{"compound": "La₂Ni₃IrSb₄", "space_group": "P-4m2, tetragonal", "method": "DFT (r2SCAN)", "hull distance [meV/atom]": 33, "E_coh [eV per atom]": 4.63, "electronic density of states at the Fermi level N(EF) [per eV per atom]": 0.51, "Sommerfeld constant without mass enhancement [mJ/(mol K²)]": 12.0, "volumetric mass density [g/cm³]": 9.10, "heat of formation with spin-orbit effects included [eV per atom]": -0.714}